Simulation summary

monoclinic Na2UMoO6 (P2_1/c, No. 14)
functional: r²SCAN+U
EFG Vzz (Na): -0.65 ×10²¹ V/m²
quadrupole asymmetry parameter for sodium: 0.41
magnitude of e²qQ/h at the Na site: 1.62 MHz
position of the highest-frequency peak in the sodium NQR spectrum: 0.833 MHz
EFG Vzz (Mo): -6.52 ×10²¹ V/m²
quadrupole asymmetry parameter for molybdenum: 0.17

HfPoSe4 (P2/m)
functional: r²SCAN+rVV10 shifted to the HSE06 gap
n (λ = 589 nm, E nearly ⊥ bc): 3.65
RI at 589 nm (along b): 4.99
refractive index (589 nm, 4° from c): 5.45